According to r2SCAN meta-GGA, monoclinic zinc platinum fluoride (ZnPtF5) (C2/c, monoclinic) has a principal component of the electric field gradient at the zinc site of 3.50 ×10²¹ V/m², an asymmetry parameter η of the Zn EFG tensor of 0.36, an absolute value of eQV_zz/h at the zinc nucleus of 10.3 MHz and a highest nuclear quadrupole resonance frequency of zinc of 3.02 MHz.

According to r2SCAN meta-GGA, tetragonal iron nickel phosphide (FeNiP) (I-4m2, tetragonal) has a principal component of the electric field gradient at the phosphorus site of -0.94 ×10²¹ V/m² and an asymmetry parameter η of the P EFG tensor of 0.00.

According to r2SCAN meta-GGA, PdAg2Au4 (Cmmm) has a principal component of the electric field gradient at the silver site of -1.88 ×10²¹ V/m² and an asymmetry parameter η of the Ag EFG tensor of 0.85.

According to r2SCAN meta-GGA, tetragonal Sr-Mg-Pd compound SrMgPd (P4/nmm, tetragonal) has a principal component of the electric field gradient at the strontium site of 1.46 ×10²¹ V/m², an asymmetry parameter η of the Sr EFG tensor of 0.00, an absolute value of eQV_zz/h at the strontium nucleus of 10.8 MHz, a highest nuclear quadrupole resonance frequency of strontium of 1.79 MHz, a principal component of the electric field gradient at the magnesium site of 0.20 ×10²¹ V/m² and an asymmetry parameter η of the Mg EFG tensor of 0.00.

At the r2SCAN meta-GGA level, monoclinic CdTcO4I (C2/m, monoclinic) shows a principal component of the electric field gradient at the cadmium site of 6.67 ×10²¹ V/m², an asymmetry parameter η of the Cd EFG tensor of 0.26, a principal component of the electric field gradient at the technetium site of -1.13 ×10²¹ V/m², an asymmetry parameter η of the Tc EFG tensor of 0.02, an absolute value of eQV_zz/h at the technetium nucleus of 3.53 MHz and a highest nuclear quadrupole resonance frequency of technetium of 0.589 MHz.

According to r2SCAN meta-GGA, tetragonal Ca-Y-Pd compound CaY2Pd2 (P4/mbm, tetragonal) has a principal component of the electric field gradient at the palladium site of -4.63 ×10²¹ V/m², an asymmetry parameter η of the Pd EFG tensor of 0.33, an absolute value of eQV_zz/h at the palladium nucleus of 73.9 MHz and a highest nuclear quadrupole resonance frequency of palladium of 21.7 MHz.

According to r2SCAN meta-GGA, hexagonal yttrium nickel indium silicide (Y3NiIn3Si2) (P-62m, hexagonal) has a principal component of the electric field gradient at the indium site of -9.97 ×10²¹ V/m², an asymmetry parameter η of the In EFG tensor of 0.11, an absolute value of eQV_zz/h at the indium nucleus of 186 MHz, a highest nuclear quadrupole resonance frequency of indium of 31.0 MHz, a principal component of the electric field gradient at the silicon site of -4.03 ×10²¹ V/m² and an asymmetry parameter η of the Si EFG tensor of 0.00.

At the r2SCAN meta-GGA level, monoclinic rubidium silver bismuth fluoride (Rb2AgBiF6) (P21/c, monoclinic) shows a principal component of the electric field gradient at the bismuth site of 2.03 ×10²¹ V/m², an asymmetry parameter η of the Bi EFG tensor of 0.35, an absolute value of eQV_zz/h at the bismuth nucleus of 20.7 MHz and a highest nuclear quadrupole resonance frequency of bismuth of 3.41 MHz.

At the r2SCAN meta-GGA level, Sc2RuIn3 (P63/mmc) shows a principal component of the electric field gradient at the scandium site of 1.04 ×10²¹ V/m², an asymmetry parameter η of the Sc EFG tensor of 0.00, an absolute value of eQV_zz/h at the scandium nucleus of 5.51 MHz, a highest nuclear quadrupole resonance frequency of scandium of 1.18 MHz, a principal component of the electric field gradient at the ruthenium site of -1.71 ×10²¹ V/m² and an asymmetry parameter η of the Ru EFG tensor of 0.00.

According to r2SCAN meta-GGA, CaZn3Ge2 (C2/m) has a principal component of the electric field gradient at the calcium site of 0.59 ×10²¹ V/m², an asymmetry parameter η of the Ca EFG tensor of 0.77, an absolute value of eQV_zz/h at the calcium nucleus of 0.587 MHz and a highest nuclear quadrupole resonance frequency of calcium of 0.118 MHz.

At the r2SCAN+rVV10 level, Ta2S8I (I422) shows a principal component of the electric field gradient at the iodine site of -23.8 ×10²¹ V/m², an asymmetry parameter η of the I EFG tensor of 0.00, an absolute value of eQV_zz/h at the iodine nucleus of 397 MHz and a highest nuclear quadrupole resonance frequency of iodine of 119 MHz.

At the r2SCAN meta-GGA level, orthorhombic lutetium platinum silicide (Lu2PtSi) (Amm2, orthorhombic) shows a principal component of the electric field gradient at the silicon site of 0.84 ×10²¹ V/m².

According to r2SCAN+rVV10, monoclinic Lu(OH)2Cl (P21/m, monoclinic) has a principal component of the electric field gradient at the lutetium site of 16.0 ×10²¹ V/m², an asymmetry parameter η of the Lu EFG tensor of 0.04, an absolute value of eQV_zz/h at the lutetium nucleus of 1348 MHz, a highest nuclear quadrupole resonance frequency of lutetium of 289 MHz, a principal component of the electric field gradient at the chlorine site of -5.50 ×10²¹ V/m² and an asymmetry parameter η of the Cl EFG tensor of 0.52.

At the r2SCAN meta-GGA level, orthorhombic Nb-Rh-Pt compound Nb2Rh3Pt (Cmmm, orthorhombic) shows a principal component of the electric field gradient at the niobium site of -1.84 ×10²¹ V/m², an asymmetry parameter η of the Nb EFG tensor of 0.26, an absolute value of eQV_zz/h at the niobium nucleus of 14.2 MHz and a highest nuclear quadrupole resonance frequency of niobium of 2.36 MHz.

According to r2SCAN+U+rVV10, NaPbCu2Cl6 (P1) has a principal component of the electric field gradient at the sodium site of 0.40 ×10²¹ V/m², an asymmetry parameter η of the Na EFG tensor of 0.99, an absolute value of eQV_zz/h at the sodium nucleus of 1.00 MHz, a highest nuclear quadrupole resonance frequency of sodium of 0.577 MHz, a principal component of the electric field gradient at the lead site of 5.74 ×10²¹ V/m² and an asymmetry parameter η of the Pb EFG tensor of 0.67.

According to r2SCAN+U, monoclinic RbMnP2O7 (P21/c, monoclinic) has a principal component of the electric field gradient at the rubidium site of 3.66 ×10²¹ V/m², an asymmetry parameter η of the Rb EFG tensor of 0.92, an absolute value of eQV_zz/h at the rubidium nucleus of 11.8 MHz, a highest nuclear quadrupole resonance frequency of rubidium of 6.69 MHz, a principal component of the electric field gradient at the manganese site of -5.82 ×10²¹ V/m² and an asymmetry parameter η of the Mn EFG tensor of 0.23.